crystal & space group & method & result \\
\hline
Ag$_{3}$In$_{2}$Ni & P2/m & PBEsol & unit cell volume (Z = 1) 102.4 Å³; volume per atom 17.06 Å³ \\
AuInCl6 & C2 & r2SCAN+rVV10 & unit cell volume 834.9 Å³; number of formula units Z 4 \\
BIn$_{3}$N$_{4}$ & P3m1 & GFN1-xTB (tight binding) & unit cell volume (Z = 1) 115.2 Å³; volume per atom 14.40 Å³ \\
S$_{3}$Tl$_{2}$ & R$\bar{3}$m & r2SCAN+rVV10 & cell volume (hexagonal axes, 15 atoms) 348.3 Å³; volume per atom 23.22 Å³ \\
Au$_{4}$Cu$_{3}$Hg & I4/mmm & MACE-MPA-0 (machine-learned potential) & unit cell volume (Z = 2) 261.5 Å³; volume per atom 16.34 Å³ \\
CdPbTe$_{2}$ & R3m & PBE+D3(BJ) & unit cell volume (hexagonal axes) 449.6 Å³; number of formula units Z 3 \\
As$_{4}$PSn$_{5}$ & I4/mmm & PBEsol & cell volume 457.4 Å³; number of formula units Z 2 \\
In$_{5}$LiTe$_{8}$ & P$\bar{4}$2m & r2SCAN+rVV10 & cell volume V (14 atoms) 488.9 Å³ \\
BiIn$_{2}$Se & P4/mmm & HSE06 & cell volume 111.2 Å³; number of formula units Z 1 \\
Cs$_{3}$CuLi$_{2}$Te$_{3}$ & Pmmn & HSE06+D3 & volume of the unit cell (Z = 2) 555.5 Å³; volume per atom 30.86 Å³ \\
Co$_{3}$Fe$_{4}$Ga & R$\bar{3}$m & PBE & volume of the conventional unit cell (hexagonal axes, 24 atoms) 280.3 Å³ \\
K$_{2}$PdS$_{2}$ & Cmc2$_{1}$ & revPBE0 & unit cell volume (Z = 4) 517.3 Å³; volume per atom 25.86 Å³ \\
In$_{2}$SiSnTi$_{12}$ & P$\bar{6}$m2 & MACE-MPA-0 (machine-learned potential) & unit cell volume 277.9 Å³; number of formula units Z 1 \\
Ag$_{2}$CaSe$_{4}$Si & I222 & r2SCAN & conventional cell volume 391.7 Å³; number of atoms in the cell 16; volume per atom 24.48 Å³ \\
AlAu$_{2}$ & C2/m & HSE06 & unit cell volume 203.0 Å³; number of formula units Z 4 \\
Fe3Si & Pm-3m & PBE & unit-cell volume 46.01 Å³; number of atoms in the cell 4 \\